SrPbP in P4/nmm, at 1.5 GPa | r²SCAN | DOS near E<sub>F</sub> (about ±0.2 eV): 0.249 states/eV per atom
BaLu2O4 in Pnma, Zr on Lu's site, site 4c at 0.08 0.25 0.89, in the growth that favours it most | r2SCAN with HSE06 band edges (remark: further charges may be stable) | defect formation energy ΔH<sub>D</sub>,q (q = +1, E<sub>F</sub> = E<sub>V</sub>): -3.40 eV
KLuW<sub>2</sub>O<sub>8</sub> (potassium lutetium tungstate) in C2/c, No. 15 | revPBE+D3 (remark: the highest polar mode's) | transverse optical phonon frequency at the Γ point: 898 cm-1
Bi<sub>2</sub>SbSe<sub>3</sub> in P-3m1, No. 164 | r2SCAN+rVV10 | mean Bi on-site force constant: 81 N/m | mean Sb on-site force constant: 109 N/m | mean Se on-site force constant: 71 N/m
Y<sub>8</sub>AgIn<sub>3</sub> in P6<sub>3</sub>mc, No. 186 | r²SCAN | zz component of the Ag electric-field-gradient tensor in its principal axis system: 5.13 ×10²¹ V/m² | quadrupole asymmetry parameter for silver: 0.01 | zz component of the In electric-field-gradient tensor in its principal axis system: -3.77 ×10²¹ V/m² | quadrupole asymmetry parameter for indium: 0.95 | magnitude of the In quadrupole coupling constant: 70.4 MHz | highest pure quadrupole resonance frequency of indium: 10.8 MHz
TlHgScBr<sub>6</sub> in P312, No. 149 | r2SCAN+rVV10 | zz component of the Tl electric-field-gradient tensor in its principal axis system: -1.24 ×10²¹ V/m² | quadrupole asymmetry parameter for thallium: 0.00 | zz component of the Sc electric-field-gradient tensor in its principal axis system: -0.36 ×10²¹ V/m² | quadrupole asymmetry parameter for scandium: 0.00 | magnitude of the Sc quadrupole coupling constant: 1.92 MHz | highest pure quadrupole resonance frequency of scandium: 0.412 MHz
Y2Pt3InAl4 in P-4m2 | r²SCAN | per-atom electron population of the occupied Y(4d) states: 2.0 | DOS-weighted average of E − E<sub>F</sub> over occupied Y 4d states: -2.33 eV | per-atom electron population of the occupied Pt(5d) states: 9.0 | DOS-weighted average of E − E<sub>F</sub> over occupied Pt 5d states: -3.84 eV | per-atom electron population of the occupied In(5s) states: 0.9 | DOS-weighted average of E − E<sub>F</sub> over occupied In 5s states: -6.88 eV
GaVO<sub>4</sub> (gallium vanadate) in Cmcm, No. 63 | r2SCAN + spin-orbit coupling | spin-splitting energy ΔE (VB): 0.00 meV | coefficient α of the SOC-induced valence-band spin splitting: 0.00 eV Å | conduction-electron spin splitting: 0.00 meV | linear spin-splitting coefficient of the conduction band: 0.00 eV Å
LaYMg2Au4 in R-3m | r²SCAN | ρλ product along the least favorable axis: 19.8 ×10⁻¹⁶ Ω m²
BaSr2Zn6 in P6/mmm | r²SCAN | unscreened free-carrier plasma energy ħω_p: 4.96 eV | minimum unscreened ħω_p over polarizations: 4.78 eV | energy of the lowest plasmon mode: 10.11 eV | quasi-static Q<sub>LSPR</sub> (−ε<sub>1</sub>/ε<sub>2</sub>) at 633 nm: 1.4 | solar-weighted absorptance of an optically thick sample: 28 % | luminous transmittance T<sub>lum</sub> for a 10 nm thin film: 50 %
InTaSe<sub>2</sub> in P-6m2, No. 187 | r²SCAN | per cent change in a-axis length for a unit-cell volume change of 1 per cent: 0.28 | percentage change in lattice constant c for a volume change of 1%: 0.44
Pt<sub>6</sub>CuZn<sub>10</sub> in P-31m, No. 162 | r²SCAN | computed band gap including spin-orbit coupling: 0.00 eV
Ac<sub>2</sub>Au<sub>4</sub>ZnSi<sub>3</sub> in P-4m2, No. 115 | r²SCAN | imaginary part of the interband dielectric function at 0.5 eV: 81 | imaginary part of the interband dielectric function at 0.75 eV: 32 | imaginary part of the interband dielectric function at 1 eV: 22 | imaginary part of the interband dielectric function at 1.25 eV: 17 | imaginary part of the interband dielectric function at 1.5 eV: 14 | imaginary part of the interband dielectric function at 2 eV: 16
Tl<sub>2</sub>CrF<sub>6</sub> in P-3m1, No. 164 | TM (remark: doubtful: the cell isn't fully relaxed) | heat of formation: -2.32 eV/atom
AgInSn<sub>2</sub> in P4/mmm, No. 123, strained +4.5% in shear between [100] and [001] | AM05 (remark: doubtful) | elastic strain energy: 0.493 meV per atom
Ba<sub>3</sub>InSe<sub>4</sub>Br in I4/mcm, No. 140, point defect V<sub>Ba</sub>, site multiplicity 8, Wyckoff letter h, frac. coords 0.15 0.65 0 | DD-RSH-CAM (remark: further charges may be stable) | (0/2+) transition level above the valence band: 1.05 eV | (0/2+) transition level below the conduction band: 2.67 eV | (2−/0) transition level above the valence band: 1.31 eV | (2−/0) transition level below the conduction band: 2.41 eV